formula & symmetry & method & result \\
\hline
RhIrSrS6 & P312 & MACE-MPA-0 (machine-learned potential) & cell volume V (9 atoms) 188.5 Å³ \\
Rh4Al2O9 & P-3c1 & HSE06 & cell volume V (30 atoms) 293.7 Å³; volume per atom 9.790 Å³ \\
AlB6N4P3 & R3m & r²SCAN & cell volume V (hexagonal axes) 382.1 Å³; number of atoms in the cell 42 \\
BeMnGeSiAs4 & I-4 & HSE03 & cell volume V 343.1 Å³; number of formula units Z 2 \\
Zr2Sc2CsN5 & R-3m & r²SCAN & cell volume V (hexagonal axes, 30 atoms) 416.7 Å³ \\
Co4Fe13Li3 & I4/mcm & r²SCAN & cell volume V (80 atoms) 1032 Å³; volume per atom 12.90 Å³ \\
Ga7In8CoSb16 & I-42m & r2SCAN+rVV10 & cell volume V 1995 Å³; number of atoms in the cell 64; volume per atom 31.17 Å³ \\
4H-Si & P63/mmc & GFN1-xTB (tight binding) & cell volume V (8 atoms) 176.0 Å³ \\
SiBi3O7 & C2221 & PBEsol & cell volume V (Z = 4) 577.3 Å³ \\
Al2Mg2O5 & Ima2 & r²SCAN & cell volume V 348.1 Å³; number of atoms in the cell 36 \\
AlCu2ScY & P42/mnm & r²SCAN & cell volume V (Z = 4) 370.8 Å³; volume per atom 18.54 Å³ \\
ZnTe & P42/mnm & HSEsol & cell volume V (Z = 4) 235.7 Å³ \\
Sc4AlInN6 & C2/m & PBEsol & cell volume V (24 atoms) 263.5 Å³ \\
MoCs3O3 & R-3 & r²SCAN & cell volume V (hexagonal axes) 1088 Å³; number of formula units Z 6; volume per atom 25.91 Å³ \\
Rh2CoO4 & Fd-3m & PBE+U & cell volume V 635.0 Å³; number of atoms in the cell 56; volume per atom 11.34 Å³ \\
TiGeMoS4 & P3m1 & r2SCAN+rVV10 & cell volume V (Z = 1) 132.2 Å³ \\